First-principles data

When the complex formed by a carbon atom occupying an oxygen lattice site and a hafnium atom occupying a gallium lattice site in β-gallia is calculated with HSE06 hybrid DFT, the binding energy (positive if they attract) (C_O(0) + Hf_Ga(+1) → C_O–Hf_Ga(+1)) is -0.51 eV and the binding energy (positive if they attract) (C_O(-2) + Hf_Ga(+1) → C_O–Hf_Ga(-1)) is 0.70 eV. We ran HSE06 hybrid DFT on Mo on In's site next to interstitial F in bixbyite In2O3 in Ia-3 (remark: Mo_In–F_i(+2) is lower with its parts further apart; F_i can rearrange into a lower defect) and found that its binding energy (positive if they attract) (Mo_In(+3) + F_i(-1) → Mo_In–F_i(+2)) is 1.18 eV.